Calculated properties

* W(110) deposited on CaF2(110): r²SCAN+rVV10 spacing 2.29 Å
* Cu(001) deposited on baddeleyite-structured HfO2(−111): r²SCAN+rVV10 spacing 1.62 Å
* Ag(001) deposited on rutile-structured GeO2(100): r²SCAN+rVV10 spacing 2.33 Å
* Na(110) deposited on 4H-structured SiC(10−10): r²SCAN+rVV10 spacing 1.57 Å
* Ru(0001) deposited on anatase-structured TiO2(001): r²SCAN+rVV10 spacing 1.64 Å
* NiAl(110) deposited on β-gallia-structured Al2O3(100): r²SCAN+rVV10 spacing 2.41 Å
* Ag(111) deposited on Sc2O3(110): r²SCAN+rVV10 spacing 2.28 Å
* Au(111) on Y2Si2O7(110) (thortveitite structure): r²SCAN+rVV10 spacing 2.42 Å
* Zr(0001) deposited on Mo2C(111): r²SCAN+rVV10 spacing 1.42 Å
* Fe(110) deposited on MgSiN2(100): r²SCAN+rVV10 spacing 1.77 Å
* Ir(001) deposited on tetragonal zirconia-structured HfO2(001): r²SCAN+rVV10 spacing 1.67 Å
* W(110) on Ta3N5(011) (pseudobrookite structure): r²SCAN+rVV10 spacing 1.12 Å